First-principles data

compound	space group	theory	ΔHf [eV/atom]
trigonal LuSnSbO6	P312	PBEsol	-2.17